First-principles data

## hexagonal YPdAl (P-62m), (11-21) surface
DFT (r2SCAN) results
remark: on the YPd side of (11−21), next to Pd and Y
E_ads(dissociated H₂S, adjacent fragments, r2SCAN): -1.73 eV